DFT results

Calculations on conduction electrons in SeS (space group C2) with r2SCAN+SOC yield a maximum power factor per unit relaxation time (PF/τ) at room temperature of 17 ×10¹⁰ W/(m K² s), a maximum power factor per unit relaxation time (PF/τ) at 600 K of 46 ×10¹⁰ W/(m K² s) and a maximum power factor per unit relaxation time (PF/τ) at 900 K of 79 ×10¹⁰ W/(m K² s).
Calculations on holes in CdAlAsSe (space group R3m) with r2SCAN+SOC yield a maximum PF/τ at room temperature with a Seebeck coefficient of at least 100 μV/K in magnitude of 6.3 ×10¹⁰ W/(m K² s) and a maximum PF/τ at 600 K with a Seebeck coefficient of at least 100 μV/K in magnitude of 24 ×10¹⁰ W/(m K² s).
With r2SCAN+SOC, we obtain for hole-type charge carriers in SrGa2(P2O7)2 (space group P-1) a maximum power factor per unit relaxation time (PF/τ) at room temperature of 8.2 ×10¹⁰ W/(m K² s), a maximum power factor per unit relaxation time (PF/τ) at 600 K of 12 ×10¹⁰ W/(m K² s) and a maximum power factor per unit relaxation time (PF/τ) at 900 K of 12 ×10¹⁰ W/(m K² s).
Calculations on electrons in BeSnSb2 (space group I-42d) with r2SCAN+SOC (remark: The undoped crystal's own electrons and holes change the coefficient by 10 μV/K or more up to 10¹⁹ per cm³ at 300 K, up to 10¹⁹ at 600 K and up to 10²⁰ at 900 K, and the second set's often at heavier doping and lower temperature too. Those values, of which some even have their sign reversed, hang on the gap, and on giving electrons and holes the same relaxation time. r2SCAN usually makes a gap too narrow. HSE06 gives these bands a gap of 0.37 eV) yield a maximum PF/τ at room temperature with a Seebeck coefficient of at least 100 μV/K in magnitude of 5.1 ×10¹⁰ W/(m K² s), a maximum PF/τ at 600 K with a Seebeck coefficient of at least 100 μV/K in magnitude of 16 ×10¹⁰ W/(m K² s) and a maximum PF/τ at 900 K with a Seebeck coefficient of at least 100 μV/K in magnitude of 51 ×10¹⁰ W/(m K² s).
Calculations on conduction electrons in CuScHfSe4 (space group Imma) with HSE06+SOC yield a maximum PF/τ at room temperature with a Seebeck coefficient of at least 100 μV/K in magnitude of 2.0 ×10¹⁰ W/(m K² s), a maximum PF/τ at 600 K with a Seebeck coefficient of at least 100 μV/K in magnitude of 5.6 ×10¹⁰ W/(m K² s) and a maximum PF/τ at 900 K with a Seebeck coefficient of at least 100 μV/K in magnitude of 26 ×10¹⁰ W/(m K² s).
Calculations on hole-type charge carriers in CaZrN2 (space group R-3m) with r2SCAN+SOC (remark: The undoped crystal's own electrons and holes change the coefficient by 10 μV/K or more up to 10¹⁸ per cm³ at 900 K, and the second set's often at heavier doping and lower temperature too. Those values hang on the gap, and on giving electrons and holes the same relaxation time. r2SCAN usually makes a gap too narrow. HSE06 gives these bands a gap of 1.38 eV) yield a maximum PF/τ at 600 K with a Seebeck coefficient of at least 100 μV/K in magnitude of 18 ×10¹⁰ W/(m K² s).
With r2SCAN+SOC, we obtain for conduction electrons in La3AgGeS7 (space group P63) a maximum power factor per unit relaxation time (PF/τ) at room temperature of 7.5 ×10¹⁰ W/(m K² s), a maximum power factor per unit relaxation time (PF/τ) at 600 K of 16 ×10¹⁰ W/(m K² s) and a maximum power factor per unit relaxation time (PF/τ) at 900 K of 20 ×10¹⁰ W/(m K² s).
With HSE06+SOC, we obtain for conduction electrons in Na2HPO4 (space group P21/c) a maximum power factor per unit relaxation time (PF/τ) at room temperature of 3.0 ×10¹⁰ W/(m K² s), a maximum power factor per unit relaxation time (PF/τ) at 600 K of 8.3 ×10¹⁰ W/(m K² s) and a maximum power factor per unit relaxation time (PF/τ) at 900 K of 15 ×10¹⁰ W/(m K² s).
Calculations on conduction electrons in barite-type BaSeO4 with HSE06+SOC yield a maximum power factor per unit relaxation time (PF/τ) at room temperature of 2.9 ×10¹⁰ W/(m K² s), a maximum power factor per unit relaxation time (PF/τ) at 600 K of 7.9 ×10¹⁰ W/(m K² s) and a maximum power factor per unit relaxation time (PF/τ) at 900 K of 14 ×10¹⁰ W/(m K² s).
Calculations on conduction electrons in Li4SnS4 (space group Pnma) with HSE06+SOC yield a maximum power factor per unit relaxation time (PF/τ) at room temperature of 16 ×10¹⁰ W/(m K² s), a maximum power factor per unit relaxation time (PF/τ) at 600 K of 27 ×10¹⁰ W/(m K² s) and a maximum power factor per unit relaxation time (PF/τ) at 900 K of 33 ×10¹⁰ W/(m K² s).
Calculations on electrons in PbZrO3 (space group Pbam) with HSE06+SOC yield a maximum power factor per unit relaxation time (PF/τ) at room temperature of 4.8 ×10¹⁰ W/(m K² s), a maximum power factor per unit relaxation time (PF/τ) at 600 K of 14 ×10¹⁰ W/(m K² s) and a maximum power factor per unit relaxation time (PF/τ) at 900 K of 23 ×10¹⁰ W/(m K² s).
With HSE06+SOC, we obtain for conduction electrons in Cd2OTe (space group I-42d) a maximum power factor per unit relaxation time (PF/τ) at room temperature of 1.2 ×10¹⁰ W/(m K² s), a maximum power factor per unit relaxation time (PF/τ) at 600 K of 3.2 ×10¹⁰ W/(m K² s) and a maximum power factor per unit relaxation time (PF/τ) at 900 K of 5.6 ×10¹⁰ W/(m K² s).
Calculations on conduction electrons in FeGeS (space group P21/c) with r2SCAN+SOC (remark: The undoped crystal's own electrons and holes change the coefficient by 10 μV/K or more up to 10¹⁹ per cm³ at 600 K and up to 10²⁰ at 900 K, and the second set's often at heavier doping and lower temperature too. Those values hang on the gap, and on giving electrons and holes the same relaxation time. r2SCAN usually makes a gap too narrow) yield a maximum power factor per unit relaxation time (PF/τ) at room temperature of 13 ×10¹⁰ W/(m K² s), a maximum power factor per unit relaxation time (PF/τ) at 600 K of 28 ×10¹⁰ W/(m K² s) and a maximum power factor per unit relaxation time (PF/τ) at 900 K of 36 ×10¹⁰ W/(m K² s).
With r2SCAN+SOC, we obtain for hole-type charge carriers in BaSi7N10 (space group Pc) a maximum power factor per unit relaxation time (PF/τ) at room temperature of 11 ×10¹⁰ W/(m K² s), a maximum power factor per unit relaxation time (PF/τ) at 600 K of 17 ×10¹⁰ W/(m K² s) and a maximum power factor per unit relaxation time (PF/τ) at 900 K of 19 ×10¹⁰ W/(m K² s).
With r2SCAN+SOC, we obtain for conduction electrons in wurtz-kesterite Cu2ZnSiS4 a maximum PF/τ at room temperature with a Seebeck coefficient of at least 100 μV/K in magnitude of 2.3 ×10¹⁰ W/(m K² s).
With r2SCAN+SOC, we obtain for hole-type charge carriers in ordered W0.5Mo0.5S2 (space group Cmm2) (remark: The undoped crystal's own electrons and holes change the coefficient by 10 μV/K or more up to 10¹⁸ per cm³ at 900 K, and the second set's often at heavier doping and lower temperature too. Those values hang on the gap, and on giving electrons and holes the same relaxation time. r2SCAN usually makes a gap too narrow. HSE06 gives these bands a gap of 1.49 eV) a maximum PF/τ at 900 K with a Seebeck coefficient of at least 100 μV/K in magnitude of 21 ×10¹⁰ W/(m K² s).
Calculations on hole-type charge carriers in ordered CaSe0.2S0.8 (space group C2/m) with r2SCAN+SOC yield a maximum power factor per unit relaxation time (PF/τ) at room temperature of 5.9 ×10¹⁰ W/(m K² s), a maximum power factor per unit relaxation time (PF/τ) at 600 K of 19 ×10¹⁰ W/(m K² s) and a maximum power factor per unit relaxation time (PF/τ) at 900 K of 33 ×10¹⁰ W/(m K² s).
Calculations on holes in ZnInAlF6 (space group Imma) with HSE06+SOC (remark: The holes are so heavy that they may hop rather than move in bands, which the calculation assumes) yield a maximum power factor per unit relaxation time (PF/τ) at room temperature of 11 ×10¹⁰ W/(m K² s), a maximum power factor per unit relaxation time (PF/τ) at 600 K of 13 ×10¹⁰ W/(m K² s) and a maximum power factor per unit relaxation time (PF/τ) at 900 K of 14 ×10¹⁰ W/(m K² s).
Calculations on hole-type charge carriers in KBaPO4 (space group Pnma) with r2SCAN+SOC (remark: The holes are so heavy that they may hop rather than move in bands, which the calculation assumes) yield a maximum power factor per unit relaxation time (PF/τ) at room temperature of 14 ×10¹⁰ W/(m K² s), a maximum power factor per unit relaxation time (PF/τ) at 600 K of 16 ×10¹⁰ W/(m K² s) and a maximum power factor per unit relaxation time (PF/τ) at 900 K of 15 ×10¹⁰ W/(m K² s).
Calculations on hole-type charge carriers in Mg2GaPN4 (space group Pmn21) with r2SCAN+SOC yield a maximum power factor per unit relaxation time (PF/τ) at room temperature of 14 ×10¹⁰ W/(m K² s), a maximum power factor per unit relaxation time (PF/τ) at 600 K of 27 ×10¹⁰ W/(m K² s) and a maximum power factor per unit relaxation time (PF/τ) at 900 K of 35 ×10¹⁰ W/(m K² s).
Calculations on conduction electrons in NaSr3TaO6 (space group R-3c) with HSE06+SOC yield a maximum power factor per unit relaxation time (PF/τ) at room temperature of 16 ×10¹⁰ W/(m K² s), a maximum power factor per unit relaxation time (PF/τ) at 600 K of 26 ×10¹⁰ W/(m K² s) and a maximum power factor per unit relaxation time (PF/τ) at 900 K of 28 ×10¹⁰ W/(m K² s).
Calculations on hole-type charge carriers in Ag2HgSnTeSe3 (space group Cm) with r2SCAN+SOC (remark: The undoped crystal's own electrons and holes change the coefficient by 10 μV/K or more up to 10¹⁹ per cm³ at 300 K, up to 10²⁰ at 600 K and up to 10²⁰ at 900 K, and the second set's often at heavier doping and lower temperature too. Those values, of which some even have their sign reversed, hang on the gap, and on giving electrons and holes the same relaxation time. r2SCAN can close a real gap. HSE06 gives these bands a gap of 0.23 eV) yield a maximum PF/τ at room temperature with a Seebeck coefficient of at least 100 μV/K in magnitude of 6.3 ×10¹⁰ W/(m K² s) and a maximum PF/τ at 600 K with a Seebeck coefficient of at least 100 μV/K in magnitude of 28 ×10¹⁰ W/(m K² s).
Calculations on hole-type charge carriers in rock-salt LaP (space group Fm-3m) with r2SCAN+SOC (remark: The undoped crystal's own electrons and holes change the coefficient by 10 μV/K or more up to 10¹⁹ per cm³ at 300 K, up to 10²⁰ at 600 K and up to 10²⁰ at 900 K, and the second set's often at heavier doping and lower temperature too. Those values, of which some even have their sign reversed, hang on the gap, and on giving electrons and holes the same relaxation time. r2SCAN usually makes a gap too narrow. HSE06 gives these bands a gap of 0.07 eV) yield a maximum power factor per unit relaxation time (PF/τ) at room temperature of 25 ×10¹⁰ W/(m K² s), a maximum power factor per unit relaxation time (PF/τ) at 600 K of 83 ×10¹⁰ W/(m K² s) and a maximum power factor per unit relaxation time (PF/τ) at 900 K of 140 ×10¹⁰ W/(m K² s).
Calculations on conduction electrons in ordered Sr0.5Ca0.5HfO3 (space group Imm2) with HSE06+SOC yield a maximum power factor per unit relaxation time (PF/τ) at room temperature of 4.0 ×10¹⁰ W/(m K² s), a maximum power factor per unit relaxation time (PF/τ) at 600 K of 14 ×10¹⁰ W/(m K² s) and a maximum power factor per unit relaxation time (PF/τ) at 900 K of 31 ×10¹⁰ W/(m K² s).